Computed values

According to rVV10, tetragonal NiPtFe2N in P4/mmm has an element-resolved orbital moment for the most magnetic element of 0.045 μB, a ν_VRH of 0.327, an aggregate compressional wave velocity V_P of 5.388 km/s, a polycrystalline transverse sound velocity of 2.730 km/s and a Debye temperature (elastic) of 402.7 K.